We ran Boltzmann equation in PET-MAD, on a structure that the potential relaxed and DFT didn't on ScSbO₃ (Pnma, No. 62) (temperature: 300) and found that its MLIP-BTE ⟨κ_lat⟩ at 300 K is 5.53 W/(m·K), its MLIP-BTE lattice thermal conductivity κL in the best-conducting direction at 300 K is 6.98 W/(m·K), its smallest eigenvalue of κ_lat (ML potential, phonon BTE, T = 300 K) is 4.27 W/(m·K), its lattice thermal conductivity anisotropy ratio κ_max/κ_min at 300 K (BTE, machine-learned potential) is 1.63, its mean phonon thermal conductivity κph at 300 K for isotopically pure material (Boltzmann transport, machine-learned force field) is 5.54 W/(m·K) and its mean relative phonon linewidth at 300 K (BTE, machine-learning potential) is 2.6 %.

When gamma-triphosphorus pentanitride is calculated with r²SCAN, the calculated widest gap in the density of states around EF is 3.239 eV and the calculated HOMO-LUMO gap is 3.239 eV. When P3N5 (amorphous) is measured, the optical gap is 5.1 eV (film, approximate value).

We ran rSCAN on GaAlSb₂ (P-4m2, No. 115) (+2.4% biaxial strain parallel to (001)) and found that its V/N is 30.0 Å³/atom.

When lithium oxide (Fm-3m, No. 225) (+1% biaxial strain parallel to (001)) is calculated with PBEsol (remark: doubtful), the electron effective mass is 0.51 mₑ.

When AgTaS₃ (Pnma, No. 62) is calculated with r²SCAN, the calculated band-gap energy is 0.68 eV.

We ran r²SCAN on Np₃Co₂Si₄ (C2/m, No. 12) and found that its largest atom-resolved magnetic moment is 3.67 Bohr magnetons, its μ0M is 0.00 T, its unsigned degree of spin polarisation at EF is 0.0 % and its min(E_non-FM) − EFM is -65 meV per magnetic atom.

We ran HSE06@PBE on a 2D form of antimony trisulfide (Pnma, No. 62) (2-layer slab) and found that its calculated lowest direct band-gap energy E_dir is 1.906 eV. When bulk Sb2S3 (Pnma) is measured, the smallest direct gap is 1.72 eV (single crystal, direct, optical absorption).

We ran r²SCAN on Zr11TiO24 (P1) and found that its e33,max is 2.07 C/m², its maximum longitudinal piezoelectric strain coefficient is 7.4 pC/N, its maximum longitudinal piezoelectric voltage coefficient is 32.0 mV m/N, its max. piezoelectric shear coefficient d_shear is 13.1 pC/N, its hydrostatic piezoelectric coefficient dh is 12.3 pC/N and its highest piezoelectric coupling k² for thickness-longitudinal vibration is 5.5 %.

When the (010) surface of Co9Cu (Amm2) (18.8 Å film) is calculated with PBE, the DOS near EF (about ±0.2 eV) is 0.871 states/eV per atom, the near-EF spin polarization is -65.21 % and the maximum local spin moment is 1.930 Bohr magnetons.

When ScYAlN3 (P3m1) is calculated with r²SCAN, the B0 is 205 GPa.

When AlB₂P₂As (I-4m2, No. 119) (ε_[001] = +1.5%, uniaxial) is calculated with PBEsol, the calculated band-gap energy is 0.35 eV.

We ran r²SCAN+rVV10 on La₃HfSb₅ (P-31m, No. 162) and found that its D_calc is 7.15 g/cm³, its decomposition energy ΔEd (compound minus competing phases) is 306 meV/atom, its cohesive energy is 4.61 eV atom⁻¹ and its N(EF) is 0.55 per eV per atom.